tetragonal MgPd5Te in P4/mmm by optB86b-vdW → energy of formation -0.43 eV/atom
Zr2Ti2VN5 in R-3m, Sn substituting for Zr, 1 in 8 by HSE06 hybrid DFT (remark: doubtful: the cell isn't fully relaxed) → substitution energy 6.30 eV
rhombohedral SbSiSe3 in R-3, p-type conduction by HSE06 + SOC → Seebeck coefficient at 300 K (doping 1e+18 per cm³) 464 μV/K, Seebeck coefficient at 300 K (doping 1e+19 per cm³) 269 μV/K, Seebeck coefficient at 300 K (doping 1e+20 per cm³) 104 μV/K, Seebeck coefficient at 300 K (doping 1e+21 per cm³) 31 μV/K
monoclinic AgNiCoF6 in C2/c by r²SCAN+U → field gradient Vzz (Ag) 1.51 ×10²¹ V/m², field gradient's asymmetry (Ag) 0.90, field gradient Vzz (Ni) 0.56 ×10²¹ V/m², field gradient's asymmetry (Ni) 0.35, quadrupole coupling size (Ni) 2.21 MHz, highest NQR line (Ni) 1.13 MHz
hexagonal Mn3Co3Ge2As in P-62m, (10-11) slab by r2SCAN meta-GGA → surface energy 1.35 J/m2
monoclinic Ti3NiPd3As4 in Pm by r2SCAN meta-GGA → resistivity times mean free path along worst axis 190 ×10⁻¹⁶ Ω m²
KLaCs2I6 in R3 by r2SCAN meta-GGA → energy of formation -1.92 eV/atom
hexagonal Hf6RhIn2 in P-62m by r2SCAN meta-GGA → resistivity times mean free path along worst axis 31.8 ×10⁻¹⁶ Ω m²
orthorhombic Ba6Ag2Zn in Fmmm by r²SCAN+rVV10 → width of hyperbolic range 0.00 eV, mean interband ε2 from 800 to 2500 nm 23
orthorhombic Zn7S3Te4 in Imm2 by r2SCAN meta-GGA → lowest optical phonon at the zone centre (negative if imaginary) 38.11 cm⁻¹
La2MgZnN in P4/mmm, at 3 GPa by r2SCAN meta-GGA → density of states within about 0.2 eV of the Fermi level 0.656 states/eV per atom
tetragonal Ba2Pt4Sn3Ge in P-4m2 by r2SCAN meta-GGA → permittivity at 633 nm (ε1) -10, permittivity at 633 nm (ε2) 14